La3Mn4Sn4 (Immm)
functional: r²SCAN
partial DOS of La 5d states at EF per eV and La atom: 0.75
partial DOS of La 4f states at EF per eV and La atom: 0.067
partial DOS of Mn 3d states at EF per eV and Mn atom: 0.42
partial DOS of Sn 5s states at EF per eV and Sn atom: 0.010
partial DOS of Sn 5p states at EF per eV and Sn atom: 0.13

IrBiSr₂O₆ (R3̄, No. 148)
functional: r²SCAN
G-modulus: 39.3 GPa
Young's modulus: 107 GPa
Poisson's ratio ν: 0.37
calculated density: 7.81 g/cm^3
modulus of hydrostatic compression: 131 GPa
elastic anisotropy (universal index): 1.4

Ni₁₂Ti (I4/mmm, No. 139)
functional: r²SCAN
Drude plasma frequency: 3.73 eV
root-mean-square Fermi velocity: 2.19 ×10⁵ m/s
ρ0 × λ: 9.86 ×10⁻¹⁶ Ω m²
ωp,min: 3.56 eV
ħω_p (max): 4.05 eV
ρ × λ (best axis): 8.19 ×10⁻¹⁶ Ω m²

WIn₂N₂ (Pmm2, No. 25)
functional: r2SCAN+rVV10
ΔHf: -0.3 eV/atom

Mg5Te4S (I-4m2)
functional: r2SCAN+rVV10 and r2SCAN
electron Fröhlich coupling constant: 0.682
polaron binding energy for electrons: 27 meV
electron polaron mass: 0.32 mₑ
Fröhlich polaron coupling constant for holes: 1.31
binding energy E_pol of a hole polaron: 52 meV

AgCrP2S6 (P2/c)
functional: r2SCAN+rVV10 shifted to the HSE06 gap
theoretical absorption onset energy minus bandgap: 0.13 eV
direct absorption onset at α = 10 μm⁻¹: 2.45 eV
direct optical absorption coefficient α at λ = 589 nm: 0.00 per μm
ideal solar cell efficiency for a 0.5 μm thick absorber with direct absorption only: 14.3 %

Cd₃CeCs₂F₁₂ (R3̄m, No. 166)
functional: r²SCAN
theoretical bandgap energy: 1.2 eV

CoCaN (P4/mmm, No. 123)
functional: r²SCAN
nearest-neighbour Co–N distance: 1.76 angstrom
nearest-neighbour Ca–N distance: 2.53 angstrom